First-principles data

formula & symmetry & functional & vibrational entropy at 300 K by SCPH in a potential corrected to r2SCAN [J/(mol K)] & vibrational free energy at 300 K by SCPH in a potential corrected to r2SCAN [meV per atom] & volume at 300 K by SCPH in a potential corrected to r2SCAN [Å³ per atom] & anharmonicity σ at 300 K by SCPH in a potential corrected to r2SCAN \\
\hline
tetragonal Ag$_{2}$GaBS$_{4}$ & I-4 & self-consistent phonons (a learned potential corrected by r²SCAN, on DFT's structure as the potential relaxed it when warm) & 239.2 & -3.1 & 18.96 & 0.263 \\